Calculated properties

| Formula | Space group | Method | Result |
|---|---|---|---|
| thulium scandium indium telluride (TmScIn2Te4) | P2/m | r2SCAN+rVV10 | states at Fermi level with spin-orbit coupling 0.08 per eV per atom |
| MgScON | P4/mmm | r2SCAN meta-GGA | energy above hull 77 meV/atom; cohesive energy 5.84 eV/atom; density 3.90 g/cm³ |
| La2PdZnAs2O2 | P-4m2 | r2SCAN meta-GGA | lattice constant a 4.103 Å; lattice constant c 8.925 Å; density 6.980 g/cm³; mean distance to the nearest neighbour 2.461 Å |
| lutetium silver sulfide (LuAgS2) | I41md | GGA-PBEsol | volume 20.3 Å³ per atom |
| ZrPd15Sn4 intermetallic | P4/mmm | r2SCAN meta-GGA | plasma frequency 2.24 eV; rms Fermi velocity 3.84 ×10⁵ m/s; resistivity times mean free path 39.7 ×10⁻¹⁶ Ω m²; lowest plasma frequency 1.59 eV; highest plasma frequency 2.50 eV; resistivity times mean free path along best axis 32.5 ×10⁻¹⁶ Ω m² |
| Ga2SeS2 | Cc | r2SCAN meta-GGA | bulk modulus 37 GPa |
| Mg2In3Sn3 intermetallic | Pmmm | r2SCAN meta-GGA | mean Bader charge (Mg) 1.45 e; mean Bader charge (In) -0.22 e; mean Bader charge (Sn) -0.75 e |
| calcium lanthanum gold silicide (CaLaAuSi3) | Fmmm | r2SCAN meta-GGA | colour CIELAB (L*) 73; colour CIELAB (a*) -3; colour CIELAB (b*) 2; colour CIELAB (C*) 4 |